α-CoV2O6 (C2/m); r2SCAN+U; Neel temperature: 6.5 K; mean field temperature: 9.0 K; Curie Weiss temperature: 5.2 K; magnon bandwidth: 2.4 meV; fastest magnon speed: 0.33 km/s
RuAgCo (Pmm2); PBEsol+DMFT; largest lasting moment of a d shell in the paramagnet: 1.790 μB; largest instantaneous moment of a d shell: 1.926 μB
monoclinic Sr2Ag2US6 (C2/m); r2SCAN+rVV10; hole mass (at 7° from c): 0.40 m_e; hole mass (along b): 1.5 m_e; hole mass (at 7° from the normal to the bc plane): 2.1 m_e
UBiSb (P4/nmm); r2SCAN+rVV10; net moment: 0.00 μB/atom
AgP$_{15}$ (P$\bar{1}$), (1 $\bar{1}$ 1) surface; r2SCAN+rVV10; surface ionization energy: 5.30 eV
KAgHfSe2S (P21/m); r2SCAN+rVV10; mean electron mass: 0.64 m_e
ilmenite cadmium titanium oxide, p-type transport; HSE06 + spin-orbit coupling; highest power factor over relaxation time (300 K): 49 ×10¹⁰ W/(m K² s); highest power factor over relaxation time (600 K): 65 ×10¹⁰ W/(m K² s); highest power factor over relaxation time (900 K): 66 ×10¹⁰ W/(m K² s)
Ti$_3$Co$_2$Ag (P4/mmm); r2SCAN + spin-orbit coupling; spin magnetisation: 0.37 T
CaYbNBr (R3m); r2SCAN; nearest neighbours (Yb–N): 2.41 Å; nearest neighbours (Ca–N): 2.48 Å; nearest neighbours (Ca–Br): 3.04 Å
IrIn2Sn2 (Aea2), 1 + 1 superlattice; HSEsol; density of states within about 0.4 eV of the Fermi level: 0.366 states/eV per atom
Ni2CuIn (P4/mmm); r2SCAN; lattice constant a: 3.830 Å; lattice constant c: 3.534 Å; density: 9.472 g/cm³; mean distance to the nearest neighbour: 2.606 Å
CuMg$_9$O$_{10}$ (C2/m); r2SCAN; hole mass (along b): 2.8 m_e
Sr2ZrPt7Ge3 (I-4m2); r2SCAN (remark: metallic, and in good metals electrons carry most of the heat); bulk over shear modulus: 2.67; longitudinal sound speed: 4.02 km/s; transverse sound speed: 2.01 km/s; mean sound speed: 2.25 km/s; Debye temperature: 251 K; minimum lattice thermal conductivity: 0.63 W/(m K)
GaAlP$_2$S$_8$ (P222); r2SCAN+rVV10 and r2SCAN; strongest infrared line: 451 cm-1; strongest infrared line's intensity: 1381 km/mol; total infrared intensity: 3746 km/mol; highest polar longitudinal frequency: 597 cm-1
Hg-1212 (Hg1212), (1 0 3) surface, terminated by half a layer of CaHg, with CuO beneath; r2SCAN; outer atoms move out from slab middle (Ca): -0.26 Å; outer atoms move out from slab middle (Hg): -0.29 Å
LaTiSn (P4/nmm), 119Sn Mössbauer effect; r2SCAN; isomer shift against CaSnO3 or SnO2 (Sn): 1.77 mm/s; field gradient's asymmetry (Sn): 0.00
MnHC$_2$O$_3$ (P2$_1$/c); r2SCAN; percent change of axes for 1 percent of volume (a): 0.45; percent change of axes for 1 percent of volume (b): 0.14; percent change of axes for 1 percent of volume (c): 0.63
RbLaHgS$_3$ (Cmcm); r2SCAN+rVV10; hole mass (along b): 0.99 m_e; hole mass (along a): 2.8 m_e; hole mass (along c): 3.2 m_e
ordered Rb$_{0.25}$Na$_{0.75}$Hg (Pmma); r2SCAN; energy of formation: -0.24 eV/atom
Co$_{15}$B$_{16}$As (Cm); r2SCAN (remark: the magnetic order is undecided); largest atomic moment: 0.32 μB; magnetisation: 0.04 T; size of the spin polarisation at Fermi level: 1 %; lead of parallel spins over the best other order: -1 meV per magnetic atom
Mn2FeGaO6 (P1); r2SCAN+U; isochoric specific heat at 298 K: 0.575 J/(g K)
K3BP2 (C2/c), electrons; HSE06 + spin-orbit coupling; Seebeck coefficient at 300 K (doping 1e+18 per cm³): -539 μV/K; Seebeck coefficient at 300 K (doping 1e+19 per cm³): -343 μV/K; Seebeck coefficient at 300 K (doping 1e+20 per cm³): -166 μV/K; Seebeck coefficient at 300 K (doping 1e+21 per cm³): -51 μV/K
La$_4$Al$_3$O$_{10}$ (I4/mmm); PBEsol; volume: 11.5 Å³/atom
Cu2ZnSnTeSe3 (Cm); r2SCAN+rVV10; volume: 24.1 Å³/atom